orthorhombic ordered In<sub>1.5</sub>Al<sub>1.5</sub>BN<sub>4</sub> (Cmm2), neutral V<sub>N</sub> (site 4 of 4), 32-atom supercell; r²SCAN; largest displacement magnitude among host-lattice atoms: 0.546 Å
Cr2FeGaN (P4/mmm), neutral Fe vacancy, 30-atom cell; r²SCAN (remark: doubtful: the cell may not be fully relaxed); largest displacement magnitude among host-lattice atoms: 0.155 Å